Calculated properties

[r2SCAN] tetragonal Ta-Nb-Ru compound Ta₂NbRu₃ (P4/mmm, No. 123): N(EF) = 0.57 per eV per atom
[r2SCAN+U] monoclinic barium yttrium cobalt oxide Ba₄YCo₃O₁₂ (Cm, No. 8): Ba 5p PDOS per atom integrated over occupied states = 5.9, barium 5p band centre (filled states only, valence band top at zero) = -10.84 eV, Y 4d PDOS per atom integrated over occupied states = 1.4, yttrium 4d band centre (filled states only, valence band top at zero) = -2.77 eV, Co 3d PDOS per atom integrated over occupied states = 6.9, cobalt 3d band centre (filled states only, valence band top at zero) = -3.97 eV
[MEAM (force field)] Co2Fe3 (C2/m) (remark: without LO-TO splitting): highest Γ-point phonon frequency = 300 cm^-1
[HSE06] orthorhombic Ba₄YSbO₈ (Cmmm, No. 65): V/N = 17 Å3/atom
[PBEsol] monoclinic Nb₄Rh₄AsP₃ (Pm, No. 6): enthalpy of formation = -0.9 eV/atom
[r2SCAN] Heusler Ru2NbGa (Fm-3m): bulk elastic modulus = 252 GPa
[r2SCAN] LiGd4CuO8 (Cmmm): Vzz(Li) = 0.39 ×10²¹ V/m², electric field gradient asymmetry η at the lithium nucleus = 0.01, modulus of the lithium nuclear quadrupole coupling e²Qq/h = 0.377 MHz, highest Li NQR frequency = 0.188 MHz, Vzz(Cu) = -9.73 ×10²¹ V/m², electric field gradient asymmetry η at the copper nucleus = 0.00
[PBEsol] rhombohedral Ru-Pt compound RuPt₄ (R-3m, No. 166): lowest ω_opt(Γ) (< 0 if imaginary) = 47.53 cm^-1